Simulation summary

C6H4Cl2N2NiO (P2/c) / r2SCAN+rVV10 shifted to the HSE06 gap / refractive index at long wavelengths: 1.94 / electronic permittivity: 3.77 / refractive index at 589 nm: 2.03 / birefringence at long wavelengths: 0.400 / birefringence at 589 nm: 0.465 / onset of direct absorption at 1 per μm: 2.85 eV